DFT results

Crystal, Symmetry, Case, Theory, Harmonic vibrational heat capacity at T = 298 K using a machine-learning force field (MLFF) [J/(mol K)]
Ba2Pd, "R-3m, no. 166", -, "a learned potential, harmonic, at constant volume, on a structure that the potential relaxed and DFT didn't", 74.1
KNaSn2O3, "R32, no. 155", -, "a learned potential, harmonic, at constant volume, on a structure that the potential relaxed and DFT didn't", 151.2
Cs2NaIrI6, "P-3m1, no. 164", element: Cs, "a learned potential, harmonic, at constant volume, on a structure that the potential relaxed and DFT didn't", 244
BaCdTl3, I4mm, element: Ba, "a learned potential, harmonic, at constant volume, on a structure that the potential relaxed and DFT didn't", 123.5
NaPb2SbTe4, "C2/m, no. 12", -, "a learned potential, harmonic, at constant volume, on a structure that the potential relaxed and DFT didn't", 196.0
K6Gd4O9, "P2/m, no. 10", -, "a learned potential, harmonic, at constant volume, on a structure that the potential relaxed and DFT didn't", 418
Li3Ca4IrN4, "Pmmm, no. 47", -, "a learned potential, harmonic, at constant volume, on a structure that the potential relaxed and DFT didn't", 239
PbBi2TeO6, Cmc21, -, "a learned potential, harmonic, at constant volume, on a structure that the potential relaxed and DFT didn't", 209